DFT results

1. TiMoS2Se2 (P-6m2): DFT (LDA) cell volume 111.0 Å³, number of atoms in the cell 6, volume per atom 18.49 Å³
2. Ba2SrY (Pmmm): TM cell volume 191.6 Å³, number of formula units Z 1
3. MgSO4·4H2O (P1): r2SCAN+rVV10 cell volume 150.5 Å³, number of formula units Z 1
4. Cd3Pt4Al (I4/mmm): PET-OMAD-S (machine-learned potential) cell volume 257.4 Å³, number of formula units Z 2
5. WNiB (Pnma): DFT-PBE cell volume (Z = 4) 125.2 Å³
6. Ca3N2 (C2/m): DFT-r2SCAN cell volume (Z = 6) 513.6 Å³, volume per atom 17.12 Å³
7. antiperovskite Sr3SnO: DFT-r2SCAN cell volume 136.8 Å³, number of formula units Z 1, volume per atom 27.37 Å³
8. 4H-Ge (P63/mmc): DFT-r2SCAN cell volume 182.9 Å³, number of atoms in the cell 8
9. BeZnTeS (Pm): DFT-PBEsol cell volume 163.7 Å³, number of atoms in the cell 8, volume per atom 20.46 Å³
10. NiZnGa (P4/nmm): DFT-r2SCAN cell volume (6 atoms) 76.68 Å³
11. AgAl (Cmme): r2SCAN+SOC cell volume (16 atoms) 262.2 Å³
12. La2Ru3CoGa4 (P-4m2): HSE12s cell volume 184.9 Å³, number of formula units Z 1
13. NbFeSb (F-43m): r2SCAN+rVV10 cell volume (12 atoms) 206.2 Å³
14. YO (R-3m): DFT-r2SCAN cell volume (hexagonal axes) 216.8 Å³, number of atoms in the cell 12, volume per atom 18.07 Å³
15. IrRhNiAl3 (P3m1): DFT-PBEsol cell volume 77.33 Å³, number of atoms in the cell 6, volume per atom 12.89 Å³
16. CaZnFe4O8 (R3m): SevenNet-0 (machine-learned potential) cell volume (hexagonal axes, Z = 3) 496.2 Å³